Computed values

ZrMn3Sb8 (R-3) by r²SCAN -> total magnetic moment 9.20 μB per formula unit
VOBr2 (Imm2) by HSE06+D3 -> total magnetic moment 0.00 μB per formula unit
Cd2Fe3Si (R-3m) by r²SCAN (remark: another spin order may be lower) -> total magnetic moment 7.54 μB per formula unit
Co4Pd3Ni3 (P3m1) by r²SCAN (remark: another spin order may be lower) -> total magnetic moment 10.95 μB per formula unit
hexagonal HgO (P3121) by r²SCAN+rVV10 -> total magnetic moment 0.00 μB per formula unit
NaLi3Mg4Sb4 (P-43m) by r²SCAN+rVV10 -> total magnetic moment 0.00 μB per formula unit
YTiGe (I4/mmm) by BEEF-vdW -> total magnetic moment 1.66 μB per formula unit
LiBa2Fe2N3 (C2/c) by GGA-PBEsol -> total magnetic moment 0.00 μB per formula unit
Tl2ReBr2Cl4 (I4/mmm) by r²SCAN+rVV10 -> total magnetic moment 0.00 μB per formula unit
NiBe2Al4 (Cmcm) by r²SCAN -> total magnetic moment 0.00 μB per formula unit
Sc7IrMo8O32 (C2/m) by r²SCAN+U -> total magnetic moment 0.00 μB per formula unit
Mn2Fe2AuZn (P4/nmm) by r²SCAN -> total magnetic moment 0.00 μB per formula unit
Mn5Ga3 (Cmmm) by r²SCAN -> total magnetic moment 0.00 μB per formula unit
Sb2Te3 (C2/m) by rev-vdW-DF2 -> total magnetic moment 0.00 μB per formula unit
AcCu (Pnma) by r²SCAN -> total magnetic moment 0.00 μB per formula unit
Mn3SnC (P-4m2) by optB88-vdW -> total magnetic moment 0.00 μB per formula unit
TiYLu2O6 (R32) by GGA-PBEsol (remark: another spin order may be lower) -> total magnetic moment 1.0 μB per formula unit
CdO (P42/mnm) by HSE06 -> total magnetic moment 0.00 μB per formula unit
La2Cr2GeO9 (C2/m) by PBE+U (remark: another spin order may be lower) -> total magnetic moment 4.00 μB per formula unit
Ca2GeB2O7 (P-421m) by r²SCAN -> total magnetic moment 0.00 μB per formula unit
Cu3NiO6 (C2/m) by r²SCAN+U -> total magnetic moment 3.0 μB per formula unit
Ga2S3 (R-3m) by r²SCAN+rVV10 -> total magnetic moment 0.00 μB per formula unit
Ti3CoPt (P21/m) by r²SCAN -> total magnetic moment 0.00 μB per formula unit
cobalt blue (CoAl2O4) by optB88-vdW -> total magnetic moment 0.00 μB per formula unit
Cu2PtI4 (P-1) by HSE06+D3 -> total magnetic moment 0.00 μB per formula unit
Cu8Co (I4/mmm) by GGA-PBEsol (remark: other calculations of this phase find no net moment) -> total magnetic moment 1.14 μB per formula unit
Rh4CoSi2 (R-3m) by GGA-PBEsol (remark: other calculations of this phase find no net moment) -> total magnetic moment 2.31 μB per formula unit
La3MnGaS7 (P63) by r²SCAN -> total magnetic moment 0.00 μB per formula unit
Pd3SeS3Cl2 (Cm) by r²SCAN+rVV10 -> total magnetic moment 0.00 μB per formula unit
Fe5Co4Ni (P4/mmm) by r²SCAN (remark: another spin order may be lower) -> total magnetic moment 22.98 μB per formula unit
BaTi3O6 (R32) by RPBE (remark: another spin order may be lower) -> total magnetic moment 2.00 μB per formula unit
Mg3Sc2GeS4 (Cm) by HSEsol -> total magnetic moment 0.00 μB per formula unit